{"compound": "MgHf2Co3", "space_group": "P4/mmm, tetragonal", "method": "r²SCAN", "Hf NQCC (absolute value) [MHz]": 414, "frequency of the uppermost Hf NQR line [MHz]": 88.6}
{"compound": "Tl2NpTa3O12", "space_group": "R-3m", "method": "r²SCAN", "Ta NQCC (absolute value) [MHz]": 1924, "frequency of the uppermost Ta NQR line [MHz]": 412}
{"compound": "TaCoPd", "space_group": "Cmcm, orthorhombic", "method": "r²SCAN", "Co NQCC (absolute value) [MHz]": 40.1, "frequency of the uppermost Co NQR line [MHz]": 7.74, "electric field gradient (EFG) V_zz at palladium nuclei [×10²¹ V/m²]": 6.62, "η of the EFG at Pd": 0.38, "Pd NQCC (absolute value) [MHz]": 106, "frequency of the uppermost Pd NQR line [MHz]": 30.9}
{"compound": "SnTaNbO6", "space_group": "P-31c, trigonal", "method": "r²SCAN", "O NQCC (absolute value) [MHz]": 1.44, "frequency of the uppermost O NQR line [MHz]": 0.429}
{"compound": "Sr2Pd2Ge", "space_group": "C2/c, monoclinic", "method": "r²SCAN", "Pd NQCC (absolute value) [MHz]": 226, "frequency of the uppermost Pd NQR line [MHz]": 66.0, "electric field gradient (EFG) V_zz at germanium nuclei [×10²¹ V/m²]": -1.86, "η of the EFG at Ge": 0.81, "Ge NQCC (absolute value) [MHz]": 8.82, "frequency of the uppermost Ge NQR line [MHz]": 1.39}
{"compound": "BaLa2CoS5", "space_group": "I4/mcm", "method": "r²SCAN", "La NQCC (absolute value) [MHz]": 22.8, "frequency of the uppermost La NQR line [MHz]": 4.82, "electric field gradient (EFG) V_zz at cobalt nuclei [×10²¹ V/m²]": -4.11, "η of the EFG at Co": 0.00, "Co NQCC (absolute value) [MHz]": 41.7, "frequency of the uppermost Co NQR line [MHz]": 8.95}
{"compound": "SrCaAu4", "space_group": "P6/mmm, hexagonal", "method": "r²SCAN", "Ca NQCC (absolute value) [MHz]": 0.689, "frequency of the uppermost Ca NQR line [MHz]": 0.148}
{"compound": "Mn(NH3)2Br2", "space_group": "C2/m, monoclinic", "method": "r²SCAN+U+rVV10", "N NQCC (absolute value) [MHz]": 2.84, "frequency of the uppermost N NQR line [MHz]": 2.16, "electric field gradient (EFG) V_zz at bromine nuclei [×10²¹ V/m²]": -10.1, "η of the EFG at Br": 0.21, "Br NQCC (absolute value) [MHz]": 75.4, "frequency of the uppermost Br NQR line [MHz]": 38.0}